[DFT (r2SCAN)] gamma′-TiNi3: near-Fermi-level density of states (DOS, window half-width ≈ 0.2 eV) = 0.398 states/eV per atom, avg. Fermi velocity vF = 2.136 10⁵ m/s
[DFT (PBEsol)] LiRhH3 (space group Pm-3m): atomic volume = 7.8 Å³/atom
[VASP (PBEsol with hybrid band edges)] 4H-SiC crystal grown in hydrogen (10^−1 bar, 2000 °C, anion share 0.5) with Al incorporated at 10^20.4 cm⁻³ and then heat-treated at 1200 °C (remark: hydrogen from H2 or its compound with the anion, whichever gives it the lower chemical potential): log10 of the hole concentration in cm⁻³ = 17.53, thermal ionisation energy of the acceptor = 0.354 eV, supersaturation in energy terms = 0.274 eV
[strained cells' levels (r2SCAN, without spin-orbit coupling)] Cs3Nb2Cl15 (space group #2), temperature: 300, bands: hse06, carriers: holes, doping: 19: valence-band deformation potential = 0.3 eV
[DFT (PBEsol)] Sr3RhPt2 (space group #193): total magnetic moment per atom = 0.00 Bohr magnetons per atom
[DFT (r2SCAN)] Ca3Y2Ni2 (space group #187): total magnetic moment per atom = 0.01 Bohr magnetons per atom
[r2SCAN+U] kieserite-type MnSeO4·H2O: heat of formation = -1.25 eV per atom
[PET-OMAD-S (machine-learned potential)] Ti2CuGa (space group P4/mmm): isotropic shear modulus μ (Hill approximation) = 43.12 GPa, E_Hill = 115.3 GPa, C11 = 141.2 GPa, C12 = 100.0 GPa, C13 = 106.0 GPa, C33 = 162.9 GPa
[DFT (PBEsol)] zinc-blende ZnSe (space group #216), (001) in-plane biaxial strain of +0.75%: calculated minimum direct energy gap = 1.177 eV; vs lab value: unstrained ZnSe (F-43m): band gap = 2.8 eV (bulk)
[r2SCAN+U] CrTiO4 (space group I41/a): largest atomic magnetic moment = 1.82 Bohr magnetons, Js = 0.39 T, unsigned degree of spin polarisation at EF = 100 %
[DFT (r2SCAN)] Cu3MnCr4O12 (space group Im-3): density = 5.76 g/cc, energy above the convex hull of competing phases = 102 meV/atom, atomization energy per atom = 4.84 eV per atom, density of states at the Fermi energy = 0.54 per eV per atom
[r2SCAN+rVV10] B2 PdAl: total magnetic moment per atom = 0.00 Bohr magnetons per atom